First-principles data

Crystal & Symmetry & Theory & Result \\
\hline
NaAgIn2S4 & I-4 & r²SCAN+rVV10 & ⟨q_Bader⟩(Na) 0.85 e; ⟨q_Bader⟩(Ag) 0.43 e; ⟨q_Bader⟩(In) 1.35 e; ⟨q_Bader⟩(S) -0.99 e \\
Na2Cr2SiSe6 & C2/m & DFT-r2SCAN & ⟨q_Bader⟩(Na) 0.86 e; ⟨q_Bader⟩(Cr) 1.27 e; ⟨q_Bader⟩(Si) 1.82 e; ⟨q_Bader⟩(Se) -1.01 e \\
Y3Sc4Se8 & C2/m & DFT-r2SCAN & ⟨q_Bader⟩(Y) 1.78 e; ⟨q_Bader⟩(Sc) 1.64 e; ⟨q_Bader⟩(Se) -1.49 e \\
Hg2Zn2O2(SO4)2·H2O & Pbcm & DFT-r2SCAN & ⟨q_Bader⟩(Hg) 1.10 e; ⟨q_Bader⟩(Zn) 1.46 e; ⟨q_Bader⟩(H) 0.65 e; ⟨q_Bader⟩(S) 4.09 e; ⟨q_Bader⟩(O) -1.33 e \\
YCo & Pnma & DFT-r2SCAN & ⟨q_Bader⟩(Y) 1.48 e; ⟨q_Bader⟩(Co) -1.48 e \\
Cd3PI2Br & Pm & r²SCAN+rVV10 & ⟨q_Bader⟩(Cd) 0.75 e; ⟨q_Bader⟩(P) -0.81 e; ⟨q_Bader⟩(I) -0.44 e; ⟨q_Bader⟩(Br) -0.58 e \\
KPbVCl6 & P312 & r²SCAN+U+rVV10 & ⟨q_Bader⟩(K) 0.87 e; ⟨q_Bader⟩(Pb) 1.35 e; ⟨q_Bader⟩(V) 1.80 e; ⟨q_Bader⟩(Cl) -0.67 e \\
AgGa4 & Cmcm & DFT-r2SCAN & ⟨q_Bader⟩(Ag) -0.30 e; ⟨q_Bader⟩(Ga) 0.08 e \\
Ag4HgCl7 & P-1 & r²SCAN+rVV10 & ⟨q_Bader⟩(Ag) 0.69 e; ⟨q_Bader⟩(Hg) 0.91 e; ⟨q_Bader⟩(Cl) -0.52 e \\
Pb4CmF11 & R3m & DFT-r2SCAN & ⟨q_Bader⟩(Pb) 1.62 e; mean net Bader charge per curium atom 2.38 e; ⟨q_Bader⟩(F) -0.81 e \\
C18H30O2 & P-1 & r²SCAN+rVV10 & ⟨q_Bader⟩(C) 0.11 e; ⟨q_Bader⟩(H) 0.01 e; ⟨q_Bader⟩(O) -1.16 e \\
MnNi5Zn4 & P4/mmm & DFT-r2SCAN & ⟨q_Bader⟩(Mn) 0.61 e; ⟨q_Bader⟩(Ni) -0.30 e; ⟨q_Bader⟩(Zn) 0.22 e \\
BaZnSn4 & Cmcm & DFT-r2SCAN & ⟨q_Bader⟩(Ba) 1.26 e; ⟨q_Bader⟩(Zn) 0.03 e; ⟨q_Bader⟩(Sn) -0.32 e \\
MnAsS & P2_1/c & DFT-r2SCAN & ⟨q_Bader⟩(Mn) 1.10 e; ⟨q_Bader⟩(As) -0.20 e; ⟨q_Bader⟩(S) -0.90 e \\
La5Pd2Ge & I4/mcm & DFT-r2SCAN & ⟨q_Bader⟩(La) 1.07 e; ⟨q_Bader⟩(Pd) -1.70 e; ⟨q_Bader⟩(Ge) -1.96 e \\
NbO-type WN & - & DFT-r2SCAN & ⟨q_Bader⟩(W) 1.51 e; ⟨q_Bader⟩(N) -1.51 e \\
PdPt14Ge & Cmmm & DFT-r2SCAN & ⟨q_Bader⟩(Pd) 0.10 e; ⟨q_Bader⟩(Pt) -0.06 e; ⟨q_Bader⟩(Ge) 0.75 e \\
Ca6Mg2O & Fm-3m & DFT-r2SCAN & ⟨q_Bader⟩(Ca) 1.17 e; ⟨q_Bader⟩(Mg) -2.27 e; ⟨q_Bader⟩(O) -1.62 e \\
Sc8FeAl2 & C2/m & DFT-r2SCAN & ⟨q_Bader⟩(Sc) 0.91 e; ⟨q_Bader⟩(Fe) -2.52 e; ⟨q_Bader⟩(Al) -2.36 e \\
CaNiSi2 & P6_3/mmc & DFT-r2SCAN & ⟨q_Bader⟩(Ca) 1.35 e; ⟨q_Bader⟩(Ni) -0.84 e; ⟨q_Bader⟩(Si) -0.26 e \\
BaCu2Sb2 & I4/mmm & DFT-r2SCAN & ⟨q_Bader⟩(Ba) 1.28 e; ⟨q_Bader⟩(Cu) -0.07 e; ⟨q_Bader⟩(Sb) -0.57 e \\
D022 NbNi3 & - & DFT-r2SCAN & ⟨q_Bader⟩(Nb) 1.25 e; ⟨q_Bader⟩(Ni) -0.42 e \\
Li2EuGeSe2S2 & C2 & DFT-r2SCAN & ⟨q_Bader⟩(Li) 0.89 e; ⟨q_Bader⟩(Eu) 1.52 e; ⟨q_Bader⟩(Ge) 1.25 e; ⟨q_Bader⟩(Se) -1.08 e; ⟨q_Bader⟩(S) -1.19 e \\
MgPtBi & F-43m & DFT-r2SCAN & ⟨q_Bader⟩(Mg) 1.61 e; ⟨q_Bader⟩(Pt) -1.75 e; ⟨q_Bader⟩(Bi) 0.14 e \\
LaGa2Sn & P4/mmm & DFT-r2SCAN & ⟨q_Bader⟩(La) 1.27 e; ⟨q_Bader⟩(Ga) -0.40 e; ⟨q_Bader⟩(Sn) -0.48 e \\
MgRhPd14 & Amm2 & DFT-r2SCAN & ⟨q_Bader⟩(Mg) 1.62 e; ⟨q_Bader⟩(Rh) -0.15 e; ⟨q_Bader⟩(Pd) -0.11 e \\
Sr3Mg2Au4Ga2 & P-3m1 & DFT-r2SCAN & ⟨q_Bader⟩(Sr) 1.41 e; ⟨q_Bader⟩(Mg) 1.44 e; ⟨q_Bader⟩(Au) -1.73 e; ⟨q_Bader⟩(Ga) -0.10 e \\
Tl3Cd2I7 & Pbam & r²SCAN+rVV10 & ⟨q_Bader⟩(Tl) 0.62 e; ⟨q_Bader⟩(Cd) 0.84 e; ⟨q_Bader⟩(I) -0.51 e \\
SbBO3 & C2/c & r²SCAN+rVV10 & ⟨q_Bader⟩(Sb) 2.03 e; ⟨q_Bader⟩(B) 2.42 e; ⟨q_Bader⟩(O) -1.48 e \\
C12H12Br2Cl2CuN2 & P-1 & r²SCAN+rVV10 & ⟨q_Bader⟩(N) -1.31 e; ⟨q_Bader⟩(H) 0.07 e; ⟨q_Bader⟩(Cu) 0.94 e; ⟨q_Bader⟩(C) 0.20 e; ⟨q_Bader⟩(Br) -0.57 e; ⟨q_Bader⟩(Cl) -0.21 e \\
Sr4V2O9 & P-3c1 & DFT-r2SCAN & ⟨q_Bader⟩(Sr) 1.60 e; ⟨q_Bader⟩(V) 2.36 e; ⟨q_Bader⟩(O) -1.24 e \\